We ran DFT-r2SCAN on NaZn(OH)3 (sodium trihydroxozincate) (space group P4_2bc, #106) and found that its Zn 3d electron count per atom (filled states) is 9.9, its occupied Zn 3d band center relative to the valence band maximum is -3.62 eV, its O 2p electron count per atom (filled states) is 5.2, its occupied O 2p band center relative to the valence band maximum is -2.32 eV, its H 1s electron count per atom (filled states) is 0.3 and its occupied H 1s band center relative to the valence band maximum is -5.23 eV.

When Tl2Ho2USe6 (space group C2/m, #12) is calculated with r²SCAN+rVV10, the Tl 6s electron count per atom (filled states) is 1.9, the occupied Tl 6s band center relative to the valence band maximum is -4.61 eV, the Tl 6p electron count per atom (filled states) is 0.9, the Ho 5d electron count per atom (filled states) is 1.8, the U 6d electron count per atom (filled states) is 2.4 and the U 5f electron count per atom (filled states) is 2.9.

We ran DFT-r2SCAN on CsTcF5 (space group Pmc2_1, #26) and found that its Cs 5p electron count per atom (filled states) is 6.0, its occupied Cs 5p band center relative to the valence band maximum is -6.12 eV, its Tc 4d electron count per atom (filled states) is 4.5, its occupied Tc 4d band center relative to the valence band maximum is -3.22 eV, its F 2p electron count per atom (filled states) is 5.6 and its occupied F 2p band center relative to the valence band maximum is -4.07 eV.

When Ca6Mg5Sn (space group Cmmm) is calculated with DFT-r2SCAN, the Sn 5s electron count per atom (filled states) is 1.8, the occupied Sn 5s band center relative to the Fermi level is -7.11 eV, the Sn 5p electron count per atom (filled states) is 4.3 and the occupied Sn 5p band center relative to the Fermi level is -1.74 eV.

We ran DFT-r2SCAN on LaFeCoGe2 (space group I-4m2) and found that its La 5d electron count per atom (filled states) is 2.2, its occupied La 5d band center relative to the Fermi level is -2.76 eV, its La 4f electron count per atom (filled states) is 0.2, its occupied La 4f band center relative to the Fermi level is -1.87 eV, its Fe 3d electron count per atom (filled states) is 6.7 and its occupied Fe 3d band center relative to the Fermi level is -2.63 eV.

When LaNiCuAl (space group R3m, #160) is calculated with DFT-r2SCAN, the La 5d electron count per atom (filled states) is 2.2, the occupied La 5d band center relative to the Fermi level is -2.24 eV, the La 4f electron count per atom (filled states) is 0.2, the occupied La 4f band center relative to the Fermi level is -1.77 eV, the Ni 3d electron count per atom (filled states) is 8.9 and the occupied Ni 3d band center relative to the Fermi level is -1.85 eV.

We ran r²SCAN+U on CaCoF5 (space group P2_1/c, #14) and found that its Co 3d electron count per atom (filled states) is 6.6, its occupied Co 3d band center relative to the valence band maximum is -4.26 eV, its F 2p electron count per atom (filled states) is 5.7 and its occupied F 2p band center relative to the valence band maximum is -2.02 eV.

We ran DFT-r2SCAN on YAuSi2 (space group Cmcm, #63) and found that its Y 4d electron count per atom (filled states) is 2.2, its occupied Y 4d band center relative to the Fermi level is -2.96 eV, its Au 5d electron count per atom (filled states) is 9.6, its occupied Au 5d band center relative to the Fermi level is -6.06 eV, its Si 3p electron count per atom (filled states) is 3.1 and its occupied Si 3p band center relative to the Fermi level is -4.49 eV.

When CaMgAgSn2 (space group I-4m2, #119) is calculated with DFT-r2SCAN, the Ag 4d electron count per atom (filled states) is 9.8, the occupied Ag 4d band center relative to the Fermi level is -5.23 eV, the Sn 5s electron count per atom (filled states) is 1.6, the occupied Sn 5s band center relative to the Fermi level is -7.80 eV, the Sn 5p electron count per atom (filled states) is 3.8 and the occupied Sn 5p band center relative to the Fermi level is -2.57 eV.

We ran DFT-r2SCAN on Zr4Ag5 (space group I4/mmm, #139) and found that its Zr 4d electron count per atom (filled states) is 3.1, its occupied Zr 4d band center relative to the Fermi level is -1.74 eV, its Ag 4d electron count per atom (filled states) is 9.8 and its occupied Ag 4d band center relative to the Fermi level is -5.26 eV.

We ran DFT-r2SCAN on NbRu3Al2 (space group P4/mmm) and found that its Nb 4d electron count per atom (filled states) is 3.9, its occupied Nb 4d band center relative to the Fermi level is -3.41 eV, its Ru 4d electron count per atom (filled states) is 7.5, its occupied Ru 4d band center relative to the Fermi level is -2.50 eV, its Al 3p electron count per atom (filled states) is 2.0 and its occupied Al 3p band center relative to the Fermi level is -3.66 eV.

When Ti2Pd2Cu2InAl (space group P-4m2) is calculated with DFT-r2SCAN, the Ti 3d electron count per atom (filled states) is 2.9, the occupied Ti 3d band center relative to the Fermi level is -1.97 eV, the Pd 4d electron count per atom (filled states) is 9.2, the occupied Pd 4d band center relative to the Fermi level is -3.92 eV, the Cu 3d electron count per atom (filled states) is 9.7 and the occupied Cu 3d band center relative to the Fermi level is -3.34 eV.

We ran r²SCAN+U on cubic perovskite KUO3 and found that its K 3p electron count per atom (filled states) is 6.0, its occupied K 3p band center relative to the valence band maximum is -12.84 eV, its U 6d electron count per atom (filled states) is 1.6, its occupied U 6d band center relative to the valence band maximum is -3.74 eV, its U 5f electron count per atom (filled states) is 2.5 and its occupied U 5f band center relative to the valence band maximum is -1.51 eV.

We ran DFT-r2SCAN on Ba2Ag3Ga5 (space group P-4m2, #115) and found that its Ba 5p electron count per atom (filled states) is 5.9, its occupied Ba 5p band center relative to the Fermi level is -13.68 eV, its Ag 4d electron count per atom (filled states) is 9.8, its occupied Ag 4d band center relative to the Fermi level is -5.02 eV, its Ga 4s electron count per atom (filled states) is 1.3 and its occupied Ga 4s band center relative to the Fermi level is -6.00 eV.

We ran r²SCAN+rVV10 on LaAg2Sb2 (space group Cmcm) and found that its La 5d electron count per atom (filled states) is 2.3, its occupied La 5d band center relative to the Fermi level is -2.65 eV, its La 4f electron count per atom (filled states) is 0.2, its occupied La 4f band center relative to the Fermi level is -1.61 eV, its Ag 4d electron count per atom (filled states) is 9.8 and its occupied Ag 4d band center relative to the Fermi level is -4.90 eV.

When Ti12In3Bi (space group Pmmm, #47) is calculated with DFT-r2SCAN, the Bi 6s electron count per atom (filled states) is 1.6, the occupied Bi 6s band center relative to the Fermi level is -12.11 eV, the Bi 6p electron count per atom (filled states) is 3.8 and the occupied Bi 6p band center relative to the Fermi level is -3.90 eV.

We ran DFT-r2SCAN on Gd6MoO12 (space group R-3, #148) and found that its Gd 5d electron count per atom (filled states) is 1.2, its occupied Gd 5d band center relative to the valence band maximum is -2.37 eV, its Gd 4f electron count per atom (filled states) is 7.1, its occupied Gd 4f band center relative to the valence band maximum is -2.07 eV, its Mo 4d electron count per atom (filled states) is 3.3 and its occupied Mo 4d band center relative to the valence band maximum is -4.47 eV.

When Cs3KTe2O8 (space group P-3m1, #164) is calculated with DFT-r2SCAN, the Te 5p electron count per atom (filled states) is 1.4, the occupied Te 5p band center relative to the valence band maximum is -3.36 eV, the O 2p electron count per atom (filled states) is 5.0 and the occupied O 2p band center relative to the valence band maximum is -1.08 eV.

We ran DFT-r2SCAN on Ca8RhPt2 (space group Cm, #8) and found that its Rh 4d electron count per atom (filled states) is 9.1, its occupied Rh 4d band center relative to the Fermi level is -1.74 eV, its Pt 5d electron count per atom (filled states) is 9.5 and its occupied Pt 5d band center relative to the Fermi level is -3.02 eV.

We ran DFT-r2SCAN on W2NiIr (space group Pmmm) and found that its W 5d electron count per atom (filled states) is 5.0, its occupied W 5d band center relative to the Fermi level is -3.28 eV, its Ni 3d electron count per atom (filled states) is 8.8, its occupied Ni 3d band center relative to the Fermi level is -2.27 eV, its Ir 5d electron count per atom (filled states) is 7.8 and its occupied Ir 5d band center relative to the Fermi level is -3.99 eV.

When Rb3Ac3PuO8 (space group R-3m, #166) is calculated with r²SCAN+U, the Pu 6d electron count per atom (filled states) is 1.4, the occupied Pu 6d band center relative to the valence band maximum is -2.84 eV, the Pu 5f electron count per atom (filled states) is 4.8, the occupied Pu 5f band center relative to the valence band maximum is -1.28 eV, the O 2p electron count per atom (filled states) is 4.8 and the occupied O 2p band center relative to the valence band maximum is -2.14 eV.

When ScTaCo2Sb2 (space group Pmn2_1, #31) is calculated with DFT-r2SCAN, the Sc 3d electron count per atom (filled states) is 2.0, the occupied Sc 3d band center relative to the valence band maximum is -1.83 eV, the Ta 5d electron count per atom (filled states) is 4.0, the occupied Ta 5d band center relative to the valence band maximum is -2.48 eV, the Co 3d electron count per atom (filled states) is 8.1 and the occupied Co 3d band center relative to the valence band maximum is -1.54 eV.

We ran r²SCAN+rVV10 on Ba5PbI4 (space group I4/m, #87) and found that its Ba 5p electron count per atom (filled states) is 6.0, its occupied Ba 5p band center relative to the Fermi level is -15.02 eV, its Pb 6s electron count per atom (filled states) is 1.8, its occupied Pb 6s band center relative to the Fermi level is -8.12 eV, its Pb 6p electron count per atom (filled states) is 4.5 and its occupied Pb 6p band center relative to the Fermi level is -1.22 eV.

We ran DFT-r2SCAN on CaIr3Sn7 (space group R-3c, #167) and found that its Ir 5d electron count per atom (filled states) is 8.2, its occupied Ir 5d band center relative to the Fermi level is -2.64 eV, its Sn 5s electron count per atom (filled states) is 1.4, its occupied Sn 5s band center relative to the Fermi level is -7.44 eV, its Sn 5p electron count per atom (filled states) is 2.6 and its occupied Sn 5p band center relative to the Fermi level is -3.70 eV.